| Formula | Symmetry | Method | Remark | Result |
|---|---|---|---|---|
| LiInAuSn | F-43m, no. 216 | r2SCAN meta-GGA | - | cell volume (Z = 4) 327.0 Å³; volume per atom 20.44 Å³ |
| Pd5CuHg3 | P63/mcm, no. 193 | r2SCAN meta-GGA | - | conventional cell volume 299.7 Å³; number of formula units Z 2 |
| hexagonal close-packed Ta | - | EAM (force field) | doubtful: it relaxed to a cell whose proportions differ from the given one's by over 8% | volume of the unit cell (2 atoms) 35.49 Å³; volume per atom 17.74 Å³ |
| LaHfN2F | I4/mcm, no. 140 | HSE06 hybrid DFT | - | unit-cell volume (Z = 4) 288.4 Å³ |